GGA-PBEsol gives titanium dihydride (space group P4_2/mnm) (remark: doubtful: it relaxed to a cell whose proportions differ from the given one's by over 8%) a ρ0 × λ (∥ c) of 28.71 10⁻¹⁶ Ω m² and an E − E_fluorite of 240.7 meV/atom. GGA-PBEsol gives AuAg2Pd (space group P-6m2) a ρ0 × λ (∥ c) of 13.12 10⁻¹⁶ Ω m², a Poisson's ratio (Voigt–Reuss–Hill average) of 0.373, a polycrystalline longitudinal elastic wave velocity vl of 3.948 km s⁻¹, a shear sound speed (polycrystalline) of 1.776 km s⁻¹ and a Debye temperature ΘD from the average sound velocity of 235.9 K. GGA-PBEsol predicts that ZrNbC2 (space group P4/mmm) (superlattice, 1/1 stacking) has a ρ0 × λ (∥ c) of 9.285 10⁻¹⁶ Ω m². r²SCAN predicts that YPt5 (space group P6/mmm) has a ρ0 × λ (∥ c) of 6.587 10⁻¹⁶ Ω m². r²SCAN predicts that Mg2Ni3B (space group R-3m) (keeping the Mg2Ni3P lattice) has a ρ0 × λ (∥ c) of 9.019 10⁻¹⁶ Ω m². r²SCAN gives cubic zirconium monocarbide (+2.25% biaxial strain in (001), no Poisson relaxation) a ρ0 × λ (∥ c) of 34.09 10⁻¹⁶ Ω m², an energy relative to the unstrained structure of 22.29 meV/atom and a mean in-plane stress σ∥ (positive = tensile) of 11.42 GPa. r²SCAN predicts that rock-salt ScAs (space group Fm-3m) (-2% biaxial strain in the (001) plane) has a ρ0 × λ (∥ c) of 51.19 10⁻¹⁶ Ω m², an energy relative to the unstrained structure of 12.41 meV/atom and a mean in-plane stress σ∥ (positive = tensile) of -5.120 GPa. r²SCAN gives TiRuPtSi2 (space group I-4m2) (keeping the ZrRuPtSi2 lattice) a ρ0 × λ (∥ c) of 9.377 10⁻¹⁶ Ω m². GGA-PBE predicts that ruthenium aluminide (space group P4/mmm) (keeping the RuIr lattice) has a ρ0 × λ (∥ c) of 5.853 10⁻¹⁶ Ω m². GGA-PBEsol gives MgAuSn (space group P6_3mc) (keeping the YAuSn lattice) a ρ0 × λ (∥ c) of 8.901 10⁻¹⁶ Ω m². r²SCAN gives delta-Al3Ni2 (6 GPa) a ρ0 × λ (∥ c) of 20.49 10⁻¹⁶ Ω m². GGA-PBEsol gives cubic rhenium trioxide (-2% (111) biaxial strain) a ρ0 × λ (∥ c) of 12.47 10⁻¹⁶ Ω m², an energy relative to the unstrained structure of 10.22 meV/atom and a mean in-plane stress σ∥ (positive = tensile) of -6.295 GPa. r²SCAN gives fcc Ca (space group Fm-3m) (+2% biaxial strain in the (111) plane, other dimensions held) a ρ0 × λ (∥ c) of 11.90 10⁻¹⁶ Ω m², an energy relative to the unstrained structure of 4.687 meV/atom and a mean in-plane stress σ∥ (positive = tensile) of 0.850 GPa. revPBE gives hexagonal tungsten carbide a ρ0 × λ (∥ c) of 30.57 10⁻¹⁶ Ω m². r²SCAN predicts that HfMoSi4 (space group P4/mmm) has a ρ0 × λ (∥ c) of 29.82 10⁻¹⁶ Ω m². r²SCAN predicts that BaAg2As2 (space group I4/mmm) (keeping the BaPd2As2 lattice) has a ρ0 × λ (∥ c) of 30.68 10⁻¹⁶ Ω m². GGA-PBEsol predicts that Cu2Al3 (space group P-3m1) has a ρ0 × λ (∥ c) of 14.23 10⁻¹⁶ Ω m². r²SCAN gives AgAl4 (space group I4/m) (on the lattice of CuAl4) a ρ0 × λ (∥ c) of 6.073 10⁻¹⁶ Ω m². r²SCAN predicts that ordered Hf0.5Zr0.5C (space group R-3m) has a ρ0 × λ (∥ c) of 28.97 10⁻¹⁶ Ω m². r²SCAN predicts that BaNi2P2 (space group I4/mmm) has a ρ0 × λ (∥ c) of 24.77 10⁻¹⁶ Ω m². r²SCAN gives LaCo2B2 (space group I4/mmm) (+1% [001] uniaxial strain) a ρ0 × λ (∥ c) of 12.21 10⁻¹⁶ Ω m², an energy relative to the unstrained structure of 0.643 meV/atom and a uniaxial stress (tension positive) of 1.652 GPa. r²SCAN predicts that Zr2Ni (space group I4/mcm) has a ρ0 × λ (∥ c) of 17.39 10⁻¹⁶ Ω m². r²SCAN predicts that CaCu2Sb2 (space group P-3m1) has a ρ0 × λ (∥ c) of 20.16 10⁻¹⁶ Ω m². GGA-PBEsol gives hexagonal hafnium diboride (-1.6% [0001] uniaxial strain) a ρ0 × λ (∥ c) of 25.21 10⁻¹⁶ Ω m², an energy relative to the unstrained structure of 3.306 meV/atom and a uniaxial stress (tension positive) of -6.781 GPa. r²SCAN gives rutile-type ruthenium(IV) oxide (+1% strain along the [001] axis, no transverse cell relaxation) a ρ0 × λ (∥ c) of 16.38 10⁻¹⁶ Ω m², an energy relative to the unstrained structure of 1.845 meV/atom and a uniaxial stress (tension positive) of 5.702 GPa. GGA-PBEsol gives AuAg2Sn (space group P-6m2) a ρ0 × λ (∥ c) of 12.22 10⁻¹⁶ Ω m², a Poisson's ratio (Voigt–Reuss–Hill average) of 0.442, a polycrystalline longitudinal elastic wave velocity vl of 3.120 km s⁻¹, a shear sound speed (polycrystalline) of 1.008 km s⁻¹ and a Debye temperature ΘD from the average sound velocity of 128.5 K. GGA-PBEsol gives hcp Re (space group P63/mmc) (+1.2% biaxial strain in the (0001) plane) a ρ0 × λ (∥ c) of 4.550 10⁻¹⁶ Ω m², an energy relative to the unstrained structure of 9.808 meV/atom and a mean in-plane stress σ∥ (positive = tensile) of 8.370 GPa. GGA-PBEsol gives ordered W0.6Mo0.4 (space group R-3m) a ρ0 × λ (∥ c) of 7.353 10⁻¹⁶ Ω m². GGA-PBEsol predicts that SrSn2Si2 (space group P-3m1) (on the lattice of SrAl2Si2) has a ρ0 × λ (∥ c) of 12.37 10⁻¹⁶ Ω m². GGA-PBEsol predicts that iridium dioxide (space group P4_2/mnm) (-2.4% (001) biaxial strain) has a ρ0 × λ (∥ c) of 14.11 10⁻¹⁶ Ω m², an energy relative to the unstrained structure of 19.14 meV/atom and a mean in-plane stress σ∥ (positive = tensile) of -12.79 GPa. GGA-PBEsol predicts that NaAg2 (space group Fd-3m) (+0.5% biaxial strain in the (001) plane) has a ρ0 × λ (∥ c) of 13.75 10⁻¹⁶ Ω m², an energy relative to the unstrained structure of 0.265 meV/atom and a mean in-plane stress σ∥ (positive = tensile) of 0.410 GPa. GGA-PBEsol gives HfVNbN3 (space group I4mm) (keeping the HfTiNbN3 lattice) a ρ0 × λ (∥ c) of 151.9 10⁻¹⁶ Ω m².